Computed values

ScGaN2 (R-3m) / GGA-PBEsol / Voigt–Reuss–Hill shear modulus 105.9 GPa / polycrystalline Young's modulus (Hill) 273.7 GPa / elastic constant C11 429.8 GPa / elastic constant C12 137.3 GPa / elastic constant C13 103.2 GPa
CaSn2As2 (R-3m) / rev-vdW-DF2 / net magnetization 0.00 μB per atom